Computed values

| Compound | Symmetry | System | Functional | Result |
|---|---|---|---|---|
| orthorhombic MnPa₂S₅ | Pbam | - | DFT (r2SCAN) | energy above hull 55 meV/atom; cohesive energy 5.52 eV/atom; states at Fermi level 0.09 per eV per atom; unenhanced Sommerfeld coefficient 1.68 mJ/(mol K²); density 6.92 g/cm³; formation energy with spin-orbit coupling -1.676 eV/atom |
| CaNiSi | P21/c | - | DFT (r2SCAN) | energy above hull 0.0 meV/atom; cohesive energy 4.40 eV/atom; states at Fermi level 0.29 per eV per atom; unenhanced Sommerfeld coefficient 2.07 mJ/(mol K²); density 3.79 g/cm³ |
| monoclinic Sc₄N₂Se₃ | C2/m | - | DFT (r2SCAN) | isochoric heat capacity (50 K) 41.4 J/(mol K); isochoric heat capacity (100 K) 103.5 J/(mol K); isochoric heat capacity (200 K) 166.5 J/(mol K); isochoric heat capacity (298 K) 191.7 J/(mol K); isochoric heat capacity (600 K) 215.1 J/(mol K); isochoric heat capacity (1000 K) 220.5 J/(mol K) |
| tetragonal Hf₃Fe₂Pd | P4/mmm | - | DFT (r2SCAN) | energy above hull 64 meV/atom; cohesive energy 5.74 eV/atom; states at Fermi level 0.50 per eV per atom; unenhanced Sommerfeld coefficient 7.02 mJ/(mol K²); density 12.6 g/cm³; formation energy with spin-orbit coupling -0.330 eV/atom |
| tetragonal TiFe₃Ga₂ | P4/mmm | - | PBEsol+DMFT | electronic heat capacity coefficient γ 38.052 mJ/(mol K²) |
| trigonal BaPtV₂O₈ | P3̄ | - | DFT (r2SCAN) | vibrational entropy (50 K) 25 J/(mol K); vibrational entropy (100 K) 76 J/(mol K); vibrational entropy (200 K) 172 J/(mol K); vibrational entropy (298 K) 251 J/(mol K); vibrational entropy (600 K) 424 J/(mol K); vibrational entropy (1000 K) 568 J/(mol K) |
| monoclinic NiZr₂S₄ | Cm | - | DFT (r2SCAN) | isochoric heat capacity (50 K) 29.4 J/(mol K); isochoric heat capacity (100 K) 82.6 J/(mol K); isochoric heat capacity (200 K) 138.6 J/(mol K); isochoric heat capacity (298 K) 156.1 J/(mol K); isochoric heat capacity (600 K) 169.4 J/(mol K); isochoric heat capacity (1000 K) 172.9 J/(mol K) |
| MgFe₆Ge₄ | - | (0001)-oriented film, about 13 Å thick (on the ordered crystal's own axes) | PBEsol+DMFT | electronic heat capacity coefficient γ 221.2 mJ/(mol K²) |